Simulation summary

When Ca4RhPt (C2/c) is calculated with r²SCAN, the energy above hull (E$_{hull}$) is 0.0 meV atom⁻¹, the cohesive energy E$_c$ is 3.83 eV/atom, the electronic density of states at the Fermi level N(E$_F$) is 0.45 per eV per atom, the unrenormalized Sommerfeld coefficient γ$_0$ is 6.36 mJ/(mol K²), the calculated density is 4.72 g/cc and the formation energy per atom including spin-orbit coupling is -0.571 eV/atom.
When Pd3Zn (Pmmn) is calculated with r²SCAN, the energy above hull (E$_{hull}$) is 31 meV atom⁻¹, the cohesive energy E$_c$ is 3.77 eV/atom, the electronic density of states at the Fermi level N(E$_F$) is 0.71 per eV per atom, the unrenormalized Sommerfeld coefficient γ$_0$ is 6.64 mJ/(mol K²) and the calculated density is 10.96 g/cc.
When Ta₂WVS₈ (Pmm2, no. 25) is calculated with PBEsol+DMFT, the electronic specific heat coefficient C$_{el}$/T is 29.45 mJ/(mol K²).
We ran r²SCAN on Y$_5$Ir$_2$Sb (#140) and found that its energy above hull (E$_{hull}$) is 34 meV atom⁻¹, its cohesive energy E$_c$ is 5.58 eV/atom, its electronic density of states at the Fermi level N(E$_F$) is 0.83 per eV per atom, its unrenormalized Sommerfeld coefficient γ$_0$ is 15.60 mJ/(mol K²), its calculated density is 7.78 g/cc and its formation energy per atom including spin-orbit coupling is -0.906 eV/atom.